Within PBEsol, MoScGeH [#139] is found to have a unit cell volume of 211.2 Å³ and a number of formula units Z of 4.

Within PBEsol, PbZn2HgS4 [I-42m] is found to have a cell volume (Z = 2) of 382.2 Å³.

Within HSE06, PbSn2Si [#122] is found to have a volume of the unit cell of 512.4 Å³ and a number of atoms in the cell of 16.

Within r2SCAN+rVV10, ZrTiSe4 [P2/m] is found to have a unit cell volume of 143.1 Å³ and a number of formula units Z of 1.

In2MgSr [#225] was studied in TPSS, where its cell volume V equals 440.4 Å³ and its number of formula units Z equals 4.

Within PBEsol, Ga2B4As3Sb3 [#156] is found to have a volume of the conventional unit cell of 223.6 Å³ and a number of atoms in the cell of 12.

Within r2SCAN+U, Ba2MnH6P4O16 [#14] is found to have a volume of the unit cell of 658.3 Å³ and a number of atoms in the cell of 58.

Within r2SCAN+rVV10, europium diselenide (EuSe2) [#70] is found to have a unit cell volume of 641.3 Å³, a number of formula units Z of 8 and a volume per atom of 26.72 Å³.